Computed values

MgCoBO4 [Pnma], nitrogen-for-oxygen substitution, 4c position, (x, y, z) = (0.42, 0.25, 0.25), growth chemical potentials minimizing the defect's E_form
functional: r²SCAN with HSE06 band edges
ΔEf(q = +1) with the Fermi energy at the VBM: 1.98 eV
ΔEf(q = 0) with the Fermi energy at the VBM: 3.25 eV
ΔEf(q = -1) with the Fermi energy at the VBM: 6.13 eV

6H-zinc sulfide, sulfur vacancy, growth environment in which the defect forms most readily, lattice site 2b (1/3, 2/3, 0.29)
functional: r²SCAN with HSE06 band edges
ΔEf(q = +2) with the Fermi energy at the VBM: -1.20 eV
ΔEf(q = +1) with the Fermi energy at the VBM: 0.84 eV
ΔEf(q = 0) with the Fermi energy at the VBM: 2.03 eV
ΔEf(q = -1) with the Fermi energy at the VBM: 4.99 eV
ΔEf(q = -2) with the Fermi energy at the VBM: 7.99 eV